DFT results

According to DFT-PBEsol, TaGe (P3m1) has a lowest optical phonon frequency at Γ (imaginary shown as negative) of 38.76 cm⁻¹. According to DFT-HSE06, Ti on Ga's site next to a vacancy of Ga in beta-Ga2O3 (C2/m) has a metastable charge-state transition level (0/-1) referenced to the VBM of 1.82 eV, a metastable charge-state transition level (0/-1) under the CBM of 2.36 eV, a metastable charge-state transition level (-1/-2) referenced to the VBM of 1.57 eV and a metastable charge-state transition level (-1/-2) under the CBM of 2.62 eV. According to DFT-r2SCAN, Rb3CmO4 (P2/c) has a closest curium–oxygen separation of 2.06 Å and a NN Rb–O separation of 2.70 Å. According to r2SCAN+rVV10, Hf4CO (P2_1/c) has a plasma frequency anisotropy ωp,mid/ωp,max along the principal axes of 0.68, a solar absorptance of a flat surface of 49 %, a visible light transmittance of a film 10 nm thick of 35 %, a plasmonic figure of merit −ε′/ε″ at 633 nm of 0.00, a reflectance at 633 nm of 47 % and a polarised reflectance contrast ΔR at 633 nm of 9 points. According to DFT-PBEsol, a neutral Ni monovacancy (VNi) (site 1 of 2) in Ni6CuGe (P-6m2) (24-atom supercell) has a mean density of states in a window of roughly ±0.4 eV centred on EF of 1.304 states/eV per atom, a spin polarization ratio near the Fermi energy of -25.31 %, a M_tot per cell of 4.262 μB and a maximum local spin moment of 0.316 μB. According to r2SCAN+rVV10, SrLaAgSe3 (Pnma) has a ΔE_hull of 35 meV per atom, a cohesive energy (E_coh) of 4.69 eV per atom and a density ρ of 5.68 g/cm³. At the Boltzmann equation in the hybrid HSE06 level, IrPS (Pmn2_1) (temperature: 300) shows an orientationally averaged κph at T = 300 K from the BTE with HSE06 force constants of 73.54 W/m·K, a lattice thermal conductivity along the least conductive direction at 300 K (BTE, HSE06) of 53.26 W/m·K, a max-to-min anisotropy ratio of the phonon thermal conductivity at 300 K from HSE06 BTE calculations of 1.84, a mean relative phonon linewidth at 300 K (BTE, HSE06) of 0.19 % and a relative coherence contribution to the lattice thermal conductivity at 300 K (BTE, HSE06) of 0.04 %. At the DFT-r2SCAN level, Bi substituting for Sn (BiSn) (3-fold site) in Y3Co2Sn3 (P-1) (1-in-12 replacement) shows a cell length a of 4.346 Å, a length of lattice vector b of 5.068 Å, a unit cell dimension c of 8.543 Å, a mean dopant–neighbour distance over the 3 closest atoms of 2.592 Å and a relative change in volume per atom of 0.633 %.